First-principles data

Task: estimate the rVV10 result for C6H4ClNO2 (space group P1) (at 3 GPa).
Answer: lowest optical phonon at the zone centre (negative if imaginary) 86.77 cm⁻¹

Q: What does r²SCAN give for the (21-30) facet of Zr6PtSb2 (space group P-62m)?
A: The surface energy is 1.71 J/m2.